First-principles data

- ScZrRu in Cmcm: r2SCAN Vzz at the Sc nucleus -1.68 ×10²¹ V/m², asymmetry parameter of the electric field gradient at Sc 0.03, absolute value of the nuclear quadrupole coupling constant of scandium 8.94 MHz, position of the highest-frequency peak in the scandium NQR spectrum 1.92 MHz, Vzz at the Zr nucleus 7.40 ×10²¹ V/m², asymmetry parameter of the electric field gradient at Zr 0.05
- LaFeNi2 in R-3m: r2SCAN Vzz at the La nucleus -11.8 ×10²¹ V/m², asymmetry parameter of the electric field gradient at La 0.00, absolute value of the nuclear quadrupole coupling constant of lanthanum 58.5 MHz, position of the highest-frequency peak in the lanthanum NQR spectrum 12.5 MHz, Vzz at the Fe nucleus 8.06 ×10²¹ V/m², asymmetry parameter of the electric field gradient at Fe 0.00
- TlBa2BiO6 in C2/m: r2SCAN Vzz at the Tl nucleus 4.29 ×10²¹ V/m², asymmetry parameter of the electric field gradient at Tl 0.96, Vzz at the Ba nucleus -5.47 ×10²¹ V/m², asymmetry parameter of the electric field gradient at Ba 0.66, absolute value of the nuclear quadrupole coupling constant of barium 31.2 MHz, position of the highest-frequency peak in the barium NQR spectrum 16.7 MHz
- Ba3In2Si4 in C2/m: r2SCAN Vzz at the In nucleus 8.42 ×10²¹ V/m², asymmetry parameter of the electric field gradient at In 0.90, absolute value of the nuclear quadrupole coupling constant of indium 157 MHz, position of the highest-frequency peak in the indium NQR spectrum 24.4 MHz
- Hf3Pt3As4 in I-43d: r2SCAN Vzz at the Hf nucleus 10.7 ×10²¹ V/m², asymmetry parameter of the electric field gradient at Hf 0.00, absolute value of the nuclear quadrupole coupling constant of hafnium 872 MHz, position of the highest-frequency peak in the hafnium NQR spectrum 187 MHz, Vzz at the As nucleus -12.2 ×10²¹ V/m², asymmetry parameter of the electric field gradient at As 0.00
- Mg14MnSn in Amm2: r2SCAN Vzz at the Mn nucleus 1.60 ×10²¹ V/m², asymmetry parameter of the electric field gradient at Mn 0.00, absolute value of the nuclear quadrupole coupling constant of manganese 12.7 MHz, position of the highest-frequency peak in the manganese NQR spectrum 3.82 MHz, Vzz at the Sn nucleus 2.76 ×10²¹ V/m², asymmetry parameter of the electric field gradient at Sn 0.45
- Sr2RhZn3Sn4 in P-4m2: r2SCAN Vzz at the Sr nucleus -1.50 ×10²¹ V/m², asymmetry parameter of the electric field gradient at Sr 0.10, absolute value of the nuclear quadrupole coupling constant of strontium 11.1 MHz, position of the highest-frequency peak in the strontium NQR spectrum 1.84 MHz, Vzz at the Rh nucleus -0.66 ×10²¹ V/m², asymmetry parameter of the electric field gradient at Rh 0.00
- Ba4Fe2S4I5 in I4/m: r2SCAN+rVV10 Vzz at the S nucleus -4.68 ×10²¹ V/m², asymmetry parameter of the electric field gradient at S 0.08, absolute value of the nuclear quadrupole coupling constant of sulfur 7.85 MHz, position of the highest-frequency peak in the sulfur NQR spectrum 3.93 MHz
- Hf3C2N in P-3m1: r2SCAN Vzz at the C nucleus 0.29 ×10²¹ V/m², asymmetry parameter of the electric field gradient at C 0.00, Vzz at the N nucleus -0.80 ×10²¹ V/m², asymmetry parameter of the electric field gradient at N 0.00, absolute value of the nuclear quadrupole coupling constant of nitrogen 0.395 MHz, position of the highest-frequency peak in the nitrogen NQR spectrum 0.296 MHz
- LiSiB6 in Cmce: r2SCAN Vzz at the Li nucleus 0.062 ×10²¹ V/m², asymmetry parameter of the electric field gradient at Li 0.88, absolute value of the nuclear quadrupole coupling constant of lithium 0.060 MHz, position of the highest-frequency peak in the lithium NQR spectrum 0.034 MHz, Vzz at the Si nucleus -0.62 ×10²¹ V/m², asymmetry parameter of the electric field gradient at Si 0.46
- Ag2BiF6 in C2/m: r2SCAN Vzz at the Ag nucleus -8.00 ×10²¹ V/m², asymmetry parameter of the electric field gradient at Ag 0.54, Vzz at the Bi nucleus -11.3 ×10²¹ V/m², asymmetry parameter of the electric field gradient at Bi 0.15, absolute value of the nuclear quadrupole coupling constant of bismuth 115 MHz, position of the highest-frequency peak in the bismuth NQR spectrum 19.2 MHz
- Ca8Au2Ga in Cm: r2SCAN Vzz at the Ga nucleus 3.79 ×10²¹ V/m², asymmetry parameter of the electric field gradient at Ga 0.00, absolute value of the nuclear quadrupole coupling constant of gallium 15.7 MHz, position of the highest-frequency peak in the gallium NQR spectrum 7.83 MHz